DFT results

Task: estimate the r²SCAN result for KNaY2F8 in Pmmm.
Answer: zz component of the K electric-field-gradient tensor in its principal axis system -2.28 ×10²¹ V/m², potassium electric field gradient (EFG) asymmetry parameter 0.03, absolute value of eQV_zz/h at the potassium nucleus 3.33 MHz, position of the highest-frequency peak in the potassium NQR spectrum 1.66 MHz, zz component of the Na electric-field-gradient tensor in its principal axis system -0.67 ×10²¹ V/m² and sodium electric field gradient (EFG) asymmetry parameter 0.10

Q: What does r2SCAN shifted to the HSE06 gap give for MgCr2S4 in Fd-3m?
A: The long-wavelength limit of the optical refractive index n_∞ is 2.55, the optical dielectric constant is 6.51, the refractive index at 589 nm is 2.74, the photon energy at which the direct absorption coefficient reaches 1 μm⁻¹ is 2.89 eV, the calculated absorption onset relative to the band gap is 0.49 eV and the photon energy at which the direct absorption coefficient reaches 10 μm⁻¹ is 3.24 eV.

Q: What does MS1 give for Zr substituting for Rh (ZrRh) in RhSn2 in I4/mcm (1-in-8 replacement) (remark: doubtful: it includes the strain energy of another functional's geometry)?
A: The substitutional energy is 0.73 eV.

Q: What does GGA-PBEsol give for Ba3Sr in P-6m2?
A: The lowest ω_opt(Γ) (< 0 if imaginary) is 23.45 cm^-1.

Q: What does r²SCAN give for NbFe2Ni8 in C2/m?
A: The net magnetization is 0.87 μB per atom.

Q: What does r2SCAN+U give for SrAmHfTiO6 in F-43m?
A: The imaginary part of the dielectric constant due to interband transitions at 0.5 eV is 4.9, the imaginary part of the dielectric constant due to interband transitions at 0.75 eV is 4.4, the imaginary part of the dielectric constant due to interband transitions at 1 eV is 6.0, the imaginary part of the dielectric constant due to interband transitions at 1.25 eV is 4.2, the imaginary part of the dielectric constant due to interband transitions at 1.5 eV is 1.3 and the imaginary part of the dielectric constant due to interband transitions at 2 eV is 0.05.

Task: estimate the MS-PBEl result for Mg4CeNdSi4 in I4/mmm.
Answer: net magnetization 0.41 μB per atom

Task: estimate the DD-RSH-CAM result for Zr on Y's site in YCuOSe in P4/nmm.
Answer: transition level ε(0/+) measured from the VBM 2.33 eV, transition level ε(0/+) measured down from the CBM 0.68 eV, transition level ε(−/0) measured from the VBM 2.70 eV and transition level ε(−/0) measured down from the CBM 0.31 eV

Task: estimate the r²SCAN result for PuAgCd in P-6m2.
Answer: real part of the relative permittivity at 633 nm -3.1 and imaginary dielectric function ε_2(633 nm) 24

Task: estimate the HSE result for K4NaU3O12 in Im-3m.
Answer: calculated band gap E_g 0.00 eV

Task: estimate the r²SCAN result for the (100) Ti6Co7Al16 surface in Fm-3m (a half-occupied layer of Co termination above Ti).
Answer: average surface stress (f_xx + f_yy)/2 (positive in tension) -0.1 N/m

Task: estimate the r2SCAN+rVV10 result for C6H10N6O4 in P-1.
Answer: hole effective mass along a direction 4° from [110] 2.5 m_0 and hole effective mass along a direction 16° from [1−10] 4.4 m_0

Task: estimate the r2SCAN+rVV10 result for Ba2HfS4 in Pnma.
Answer: average electron effective mass 0.57 m_0

Q: What does r2SCAN+rVV10 give for TlMg2SbO6 in R3?
A: The volume is 11.4 Å³/atom.

Task: estimate the r²SCAN result for ZnIrTaO6 in P4_2nm.
Answer: √⟨u²⟩ per Cartesian component for Zn at 298 K 0.078 Å, √⟨u²⟩ per Cartesian component for Ir at 298 K 0.052 Å, √⟨u²⟩ per Cartesian component for Ta at 298 K 0.063 Å and √⟨u²⟩ per Cartesian component for O at 298 K 0.075 Å

Task: estimate the r2SCAN with HSE06 band edges result for Te on N's site in Li8N2Te in I41md (in the growth that favours it most) (remark: further charges may be stable).
Answer: defect formation energy at the valence band maximum (q = +1) 0.57 eV and defect formation energy at the valence band maximum (q = 0) 3.93 eV